DFT results

formula & symmetry & theory & remark & result \\
\hline
PdPtGeSi & Pm & DFT (PBE) & doubtful: it includes the strain energy of another functional's geometry & Pt$_{2}$GeSi–Pd$_{2}$GeSi mixing energy (Pmc21 endmembers as reference) -11.53 meV per atom \\
Sr2BiTaO6 & Amm2 & MACE-MPA-0 (machine-learned potential) & - & isotropic shear modulus μ (Hill approximation) 10.87 GPa; polycrystalline Young's modulus (Hill) 29.96 GPa; maximum zone-centre phonon frequency ω$_{max}$ of the modelled cell 826.6 cm^-1; Poisson's ratio (Hill) 0.378; longitudinal wave velocity of the polycrystalline aggregate 3.504 km s⁻¹; polycrystalline transverse sound velocity 1.552 km s⁻¹ \\